DFT results

compound	system	functional	multivalley density of states effective mass (300 K) [mₑ]	band-edge effective density of states at room temperature [×10¹⁹ per cm³]	calculated Seebeck coefficient S at room temperature and 1 × 10¹⁸ cm⁻³ [μV/K]	modelled peak thermoelectric power factor at room temperature [μW/(cm K²)]	ε_∞	static dielectric constant
orthorhombic MgSiN2	n-type carriers	PBEsol on HSE06 bands	0.36	0.55	-320	8.5	3.90	8.3